DFT results

ordered Zr₀.₂Ti₀.₈Pd (space group #123) was studied in DFT-r2SCAN, where its DOS at EF equals 0.81 per eV per atom. titanium cobalt silicide (Ti₃Co₂Si₄) (space group #12) was studied in DFT-r2SCAN, where its DOS at EF equals 0.40 per eV per atom. intermetallic LaAg₄Al₂ (space group #139) was studied in DFT-r2SCAN, where its DOS at EF equals 0.40 per eV per atom. Within DFT-r2SCAN, scandium ruthenium hydride (ScRuH) (space group #51) is found to have a DOS at EF of 0.16 per eV per atom.